r2SCAN+U predicts that NiO$_{6}$Sc$_{2}$Sn (R3, #146) has an E$_{hull}$ of 59 meV/atom, a ρ$_{calc}$ of 5.27 g/cm^3 and a formation enthalpy with spin-orbit coupling of -2.748 eV/atom.
r2SCAN meta-GGA gives AlCa$_{2}$S$_{5}$Sc (Cmc2$_{1}$, #36) an E$_{hull}$ of 28 meV/atom, a cohesion energy of 4.99 eV/atom and a ρ$_{calc}$ of 2.73 g/cm^3.
r2SCAN meta-GGA gives BF$_{3}$OSr (P2$_{1}$/c, #14) an E$_{hull}$ of 4 meV/atom, a cohesion energy of 5.79 eV/atom and a ρ$_{calc}$ of 4.10 g/cm^3.
r2SCAN meta-GGA gives B$_{2}$CoY (Pnma, #62) an E$_{hull}$ of 77 meV/atom, a cohesion energy of 5.80 eV/atom and a ρ$_{calc}$ of 6.13 g/cm^3.
r2SCAN+rVV10 gives Na3PaGe2Se6 (C2/m) an E$_{hull}$ of 19 meV/atom, a cohesion energy of 3.96 eV/atom, a ρ$_{calc}$ of 5.20 g/cm^3 and a formation enthalpy with spin-orbit coupling of -1.085 eV/atom.
r2SCAN+U predicts that CrO$_{6}$PuTl (P$\bar{3}$1c, #163) has an E$_{hull}$ of 176 meV/atom and a ρ$_{calc}$ of 8.62 g/cm^3.
r2SCAN+rVV10 gives GaTe (R-3m) an E$_{hull}$ of 6 meV/atom, a cohesion energy of 3.18 eV/atom, a ρ$_{calc}$ of 5.39 g/cm^3 and a formation enthalpy with spin-orbit coupling of -0.403 eV/atom. Experiment gives GaTe (C2/m) a formation enthalpy of -78.8 kJ/mol (298 K, calorimetry). Experiment gives GaTe (monoclinic, C2/m) a density of 5.44 g/cm³.
r2SCAN+U gives Cs$_{2}$O$_{9}$V$_{4}$ (I$\bar{4}$2d, #122) an E$_{hull}$ of 0.0 meV/atom and a ρ$_{calc}$ of 4.06 g/cm^3.